First-principles data

At the G₀W₀@r2SCAN (with r2SCAN's spin-orbit coupling added) level, KZn4Sb3O12 (R3, no. 146) shows a theoretical G₀W₀+SOC gap difference E$_g$(direct) − E$_g$(fundamental) of 0.21 eV.